* SnH₅C₂PO₃ (space group Cc, monoclinic): r2SCAN+rVV10 shortest H–C bond length 1.09 Å, shortest P–O bond length 1.53 Å, shortest Sn–O bond length 2.10 Å
* CuHgH₂F₈ (space group P1̄, triclinic): r2SCAN+rVV10 shortest H–F bond length 0.96 Å, shortest Cu–F bond length 1.75 Å, shortest Hg–F bond length 2.09 Å
* Mg₃Ge₂ (space group P4₃2₁2, tetragonal): r2SCAN nearest-neighbour Ge–Ge distance 2.60 Å, shortest Mg–Ge bond length 2.74 Å
* AmSF (space group P4/nmm): r2SCAN shortest Am–F bond length 2.52 Å, shortest Am–S bond length 2.89 Å
* Mg₆GaAl₂ (space group C2/c, monoclinic): r2SCAN nearest-neighbour Al–Al distance 2.69 Å, shortest Mg–Ga bond length 2.75 Å
* Lu6Cu23 (space group Fm-3m): r2SCAN nearest-neighbour Cu–Cu distance 2.43 Å, shortest Lu–Cu bond length 2.84 Å
* Ca3Cu2Ge4 (space group C2/m): r2SCAN shortest Cu–Ge bond length 2.43 Å, shortest Ca–Cu bond length 3.02 Å, shortest Ca–Ge bond length 3.03 Å
* C₈H₅FeNO₂ (space group P2₁2₁2₁, orthorhombic): r2SCAN+rVV10 shortest H–C bond length 1.08 Å, shortest C–O bond length 1.14 Å, shortest N–C bond length 1.17 Å, shortest Fe–C bond length 1.75 Å